DFT results

Compound & Space group & Functional & Remark & Result \\
\hline
SbOF3 & P-1 & r2SCAN+rVV10 & - & unit cell volume 130.3 Å³; number of atoms in the cell 10 \\
Al1 O4 W1 & C2/m & HSE06 & - & unit cell volume 236.9 Å³; number of atoms in the cell 24 \\
CaP6 & Pm-3m & r2SCAN & - & unit cell volume 191.8 Å³; number of formula units Z 1 \\
ZnMnAl4Se8 & P-4 & r2SCAN+rVV10 & - & unit cell volume (14 atoms) 338.7 Å³ \\
O2 Sn1 & Pnma & MACE-MPA-0+D3(BJ) (machine-learned potential) & - & unit cell volume (12 atoms) 158.2 Å³ \\
Be4 Ni3 & R-3 & PBEsol & - & unit cell volume (hexagonal axes, 42 atoms) 359.5 Å³ \\
wurtzite-stannite Cu₂ZnSiSe₄ & - & r2SCAN & - & unit cell volume (16 atoms) 337.6 Å³ \\
Hf1 Mg2 Rh4 Zr1 & P4/mmm & LDA & - & unit cell volume (8 atoms) 122.7 Å³ \\
Fe3 O12 Sb2 Ta1 & Cmmm & r2SCAN+U & - & unit cell volume 400.7 Å³; number of formula units Z 2; volume per atom 11.13 Å³ \\
N4 Sn3 & I-43d & PET-OMat-S+D3(BJ) (machine-learned potential) & - & unit cell volume 413.8 Å³; number of formula units Z 4; volume per atom 14.78 Å³ \\
Al2 Mn1 Si1 & P6₃/mmc & r2SCAN & - & unit cell volume (Z = 2) 108.4 Å³; volume per atom 13.55 Å³ \\
RbI2 & I4/mmm & LDA & - & unit cell volume 525.0 Å³; number of atoms in the cell 12 \\
Ga1 N2 Sc1 & P4/mmm & PBE & - & unit cell volume 43.30 Å³; number of formula units Z 1; volume per atom 10.83 Å³ \\
Ag4 Cu4 Ga4 Gd1 In3 Se16 & P-4 & r2SCAN+rVV10 & - & unit cell volume 788.8 Å³; number of formula units Z 1 \\
C1 Co1 Cu1 La2 & P4/mmm & SevenNet-0 (machine-learned potential) & - & unit cell volume (Z = 1) 103.0 Å³ \\
FeCoSi & Immm & r2SCAN & - & unit cell volume 256.1 Å³; number of formula units Z 8; volume per atom 10.67 Å³ \\
ErBi2O4I & P4/mmm & PBE & - & unit cell volume (Z = 1) 150.1 Å³ \\
Cl2 Mn1 & Pnnm & HSE06 & - & unit cell volume (Z = 2) 136.9 Å³ \\
Hf2SnO5 & Cmmm & r2SCAN & - & unit cell volume (16 atoms) 221.1 Å³ \\
Ba1 C1 O3 & C2/m & PBE & - & unit cell volume (20 atoms) 333.1 Å³; volume per atom 16.66 Å³ \\
F1 I2 K1 Sn1 & P2₁/m & SevenNet-l3i5+D3(BJ) (machine-learned potential) & doubtful: it relaxed to a cell whose proportions differ from the given one's by over 8% & unit cell volume 318.5 Å³; number of formula units Z 2 \\
Si2N2O & Cmc21 & MACE-MPA-0 (machine-learned potential) & - & unit cell volume (20 atoms) 243.9 Å³ \\
As1 W1 & I4₁md & PBEsol & - & unit cell volume 128.3 Å³; number of atoms in the cell 8 \\
Au2CuSn3 & Cmc21 & PBE & - & unit cell volume (24 atoms) 536.1 Å³ \\
Cu2 Ga4 P2 S1 Se3 & C2 & r2SCAN+D3(BJ)-ATM & - & unit cell volume (24 atoms) 491.6 Å³ \\
La1 Pd1 & Pnma & r2SCAN & - & unit cell volume 204.3 Å³; number of atoms in the cell 8; volume per atom 25.54 Å³ \\
Co2 Ge1 Ir2 O12 Pb1 & P31m & PBEsol & doubtful & unit cell volume 188.1 Å³; number of formula units Z 1 \\
Cr1 F6 In1 Rb2 & Fm-3m & r2SCAN+U & - & unit cell volume 715.6 Å³; number of formula units Z 4 \\
Au1 B1 O4 Sn1 & P1 & r2SCAN+rVV10 & - & unit cell volume 920.1 Å³; number of atoms in the cell 77 \\
Ga1 Gd4 S9 Sb1 & Aea2 & PBEsol & - & unit cell volume 2580 Å³; number of atoms in the cell 120; volume per atom 21.50 Å³ \\
Al1 B2 Ga1 P4 & P3m1 & r2SCAN & - & unit cell volume (8 atoms) 126.9 Å³; volume per atom 15.86 Å³ \\
Hf1 Mg6 O8 & Fm-3m & AM05 & - & unit cell volume (60 atoms) 643.8 Å³ \\